Q: What does r²SCAN+rVV10 give for MnGeO4 (space group Pbcn)?
A: The unit cell volume is 217.4 Å³ and the number of formula units Z is 4.

Task: estimate the PBEsol result for h-ScN.
Answer: unit cell volume 52.51 Å³ and number of atoms in the cell 4

Task: estimate the r²SCAN result for CsNaPd4P4 (space group P4/mmm).
Answer: volume of the unit cell 202.3 Å³, number of formula units Z 1 and volume per atom 20.23 Å³

Task: estimate the B1WC result for ZnSnPSb (space group Cc).
Answer: conventional cell volume 415.4 Å³ and number of atoms in the cell 16

Q: What does r²SCAN give for Ca2(HF)2(AsF6)(HF2)2F (space group P4322)?
A: The cell volume is 894.4 Å³, the number of formula units Z is 4 and the volume per atom is 11.18 Å³.

Q: What does r²SCAN+rVV10 give for Sr3ZrBi5 (space group P63/mcm)?
A: The cell volume V (18 atoms) is 571.1 Å³ and the volume per atom is 31.73 Å³.

Task: estimate the r²SCAN result for PdPtAu (space group Pmma).
Answer: volume of the unit cell 190.4 Å³, number of atoms in the cell 12 and volume per atom 15.87 Å³

Q: What does r²SCAN+U+rVV10 give for Ca4Cu3Am2O8Cl4 (space group I4/mmm)?
A: The cell volume V is 622.9 Å³ and the number of formula units Z is 2.

Q: What does r²SCAN give for LiPt2Zn (space group P4/mmm)?
A: The volume of the unit cell is 53.44 Å³ and the number of atoms in the cell is 4.

Q: What does optB88-vdW give for HfSi (space group Cmmm)?
A: The unit-cell volume is 71.79 Å³, the number of formula units Z is 2 and the volume per atom is 17.95 Å³.

Q: What does PET-MAD-S 1.6+D3(BJ) (machine-learned potential) give for Y2TaNbO8 (space group C222)?
A: The conventional cell volume is 350.6 Å³ and the number of formula units Z is 2.

Task: estimate the r²SCAN+rVV10 result for BaPd2Zn2 (space group I4/mmm).
Answer: unit cell volume (10 atoms) 207.9 Å³ and volume per atom 20.79 Å³